Calculated properties

We ran DFT-r2SCAN on Dy3Ni6Al2 in Im-3m and found that its distance to the convex hull is 0.0 meV/atom, its N(E_F) is 0.56 per eV per atom, its bare linear specific-heat coefficient γ_b is 14.5 mJ/(mol K²) and its density ρ is 8.56 g/cc. We ran DFT-r2SCAN on Rh2PtZn4 in I4/mmm and found that its distance to the convex hull is 20 meV/atom, its cohesive energy is 3.70 eV per atom, its N(E_F) is 0.17 per eV per atom, its bare linear specific-heat coefficient γ_b is 2.80 mJ/(mol K²), its density ρ is 10.53 g/cc and its formation energy E_f calculated with spin–orbit coupling (SOC) is -0.484 eV per atom. We ran DFT-r2SCAN on YMg6Zn6 in Immm and found that its distance to the convex hull is 8 meV/atom, its cohesive energy is 1.97 eV per atom, its N(E_F) is 0.24 per eV per atom, its bare linear specific-heat coefficient γ_b is 7.3 mJ/(mol K²) and its density ρ is 4.40 g/cc. When Ag5Ga4 in Immm is calculated with DFT-r2SCAN, the distance to the convex hull is 59 meV/atom, the cohesive energy is 2.81 eV per atom, the N(E_F) is 0.30 per eV per atom, the bare linear specific-heat coefficient γ_b is 6.48 mJ/(mol K²) and the density ρ is 8.87 g/cc.